Pt5PbP (P4/mmm), +1.2% biaxial strain in the (110) plane; r2SCAN; lattice strain Δd/d_0 of the (110) planes: -0.758 %
tetragonal Ba2Pt4GeSb3 (P-4m2), +0.8% (110) biaxial strain; r2SCAN; lattice strain Δd/d_0 of the (110) planes: -0.934 %